First-principles data

Task: estimate the r2SCAN + spin-orbit coupling result for holes in Ge2Sb2Se5 (P-3m1) (remark: The undoped crystal's own electrons and holes change the coefficient by 10 μV/K or more up to 10¹⁸ per cm³ at 600 K and up to 10¹⁹ at 900 K, and the second set's often at heavier doping and lower temperature too. Those values hang on the gap, and on giving electrons and holes the same relaxation time. r2SCAN usually makes a gap too narrow. HSE06 gives these bands a gap of 0.38 eV).
Answer: Seebeck coefficient at 300 K (doping 1e+18 per cm³) 317 μV/K, Seebeck coefficient at 300 K (doping 1e+19 per cm³) 171 μV/K, Seebeck coefficient at 300 K (doping 1e+20 per cm³) 114 μV/K and Seebeck coefficient at 300 K (doping 1e+21 per cm³) 48 μV/K